Computed values

crystal	symmetry	method	remark	final-state energy for NH<sub>3</sub> dissociation onto adjacent sites (r2SCAN) [eV]
LaAu (010) surface	No. 63	r2SCAN	on (010), next to La	-1.80